DFT results

VAuAl (P4/nmm, #129)
functional: DFT (r2SCAN)
N(E_F): 0.48 per eV per atom